compound; symmetry; method; result
Sr2Zn3AlSn4; P-4m2; r2SCAN meta-GGA; "quadrupole coupling size (Al) 5.03 MHz; highest NQR line (Al) 1.51 MHz"
Ba₂CaPt₂; #127; r2SCAN meta-GGA; "quadrupole coupling size (Ca) 2.15 MHz; highest NQR line (Ca) 0.461 MHz"
Ba₂NiCuN; #123; r2SCAN meta-GGA; "quadrupole coupling size (Ni) 11.0 MHz; highest NQR line (Ni) 5.48 MHz; field gradient Vzz (Cu) -1.99 ×10²¹ V/m²; field gradient's asymmetry (Cu) 0.00; quadrupole coupling size (Cu) 10.6 MHz; highest NQR line (Cu) 5.28 MHz"
BaNi₂Cu; #166; r2SCAN meta-GGA; "quadrupole coupling size (Ni) 11.9 MHz; highest NQR line (Ni) 5.97 MHz; field gradient Vzz (Cu) 5.08 ×10²¹ V/m²; field gradient's asymmetry (Cu) 0.00; quadrupole coupling size (Cu) 27.0 MHz; highest NQR line (Cu) 13.5 MHz"
Y₂MnCo; #160; r2SCAN+rVV10; "quadrupole coupling size (Co) 24.1 MHz; highest NQR line (Co) 5.17 MHz"
TiIrCuZn; #119; r2SCAN meta-GGA; "quadrupole coupling size (Cu) 2.23 MHz; highest NQR line (Cu) 1.11 MHz; field gradient Vzz (Zn) 0.55 ×10²¹ V/m²; field gradient's asymmetry (Zn) 0.00; quadrupole coupling size (Zn) 1.61 MHz; highest NQR line (Zn) 0.483 MHz"
MgAu₃In; #11; r2SCAN meta-GGA; "quadrupole coupling size (In) 87.9 MHz; highest NQR line (In) 14.3 MHz"
VRuGe; #164; r2SCAN meta-GGA; "quadrupole coupling size (Ge) 3.27 MHz; highest NQR line (Ge) 0.544 MHz"
BaMg2Ag4Al; R-3m; r2SCAN meta-GGA; "quadrupole coupling size (Mg) 3.42 MHz; highest NQR line (Mg) 1.03 MHz; field gradient Vzz (Al) 0.22 ×10²¹ V/m²; field gradient's asymmetry (Al) 0.00; quadrupole coupling size (Al) 0.763 MHz; highest NQR line (Al) 0.229 MHz"
Ca₂MgIr₃; #194; r2SCAN meta-GGA; "quadrupole coupling size (Mg) 15.2 MHz; highest NQR line (Mg) 4.56 MHz"
Na₂Ti₂Bi₂O; #139; r2SCAN meta-GGA; "quadrupole coupling size (Ti) 27.3 MHz; highest NQR line (Ti) 5.81 MHz; field gradient Vzz (Bi) -11.6 ×10²¹ V/m²; field gradient's asymmetry (Bi) 0.02; quadrupole coupling size (Bi) 118 MHz; highest NQR line (Bi) 19.7 MHz"
Ti6PdSb2; P-62m; r2SCAN meta-GGA; "quadrupole coupling size (Sb) 86.0 MHz; highest NQR line (Sb) 25.8 MHz"
C₉H₃Cl₂NO₂S; #15; r2SCAN+rVV10; "quadrupole coupling size (S) 29.1 MHz; highest NQR line (S) 15.7 MHz"
Ta2AuAl3; P63/mmc; r2SCAN meta-GGA; "quadrupole coupling size (Al) 0.500 MHz; highest NQR line (Al) 0.146 MHz"
CuNbTe₂; #11; r2SCAN meta-GGA; "quadrupole coupling size (Nb) 31.8 MHz; highest NQR line (Nb) 5.22 MHz"
LaMgAuSi₂; #119; r2SCAN meta-GGA; "quadrupole coupling size (Mg) 4.48 MHz; highest NQR line (Mg) 1.34 MHz; field gradient Vzz (Si) -3.47 ×10²¹ V/m²"